SrTiNi2Zn [Amm2] / PET-OMat-S (machine-learned potential) / conventional cell volume 188.4 Å³ / number of atoms in the cell 10 / volume per atom 18.84 Å³
Pt [Fm-3m] / GFN1-xTB (tight binding) / conventional cell volume 69.13 Å³ / number of atoms in the cell 4
Fe4Ti3ZrH4 [Fmm2, No. 42] / HSE06 hybrid DFT (remark: doubtful: the cells may be in different spin or electronic states, so their differences needn't come from the stated change) / conventional cell volume 464.5 Å³ / number of formula units Z 4
BiRbGeS4 [P21/c, No. 14] / DFT-LDA / conventional cell volume 711.8 Å³ / number of formula units Z 4 / volume per atom 25.42 Å³